Computed values

trigonal HgSb2 (space group P-3m1) by phonons alone in r2SCAN, at 300 K -> mean free path of electrons at 300 K in r2SCAN 5.9 nm
orthorhombic Y3Pd5 (space group Cmcm) by phonons alone in r2SCAN, at 300 K -> mean free path of electrons at 300 K in r2SCAN 11.5 nm
RhPt3Bi8 (space group P2/m) by phonons alone in r2SCAN, at 300 K -> mean free path of electrons at 300 K in r2SCAN 13.4 nm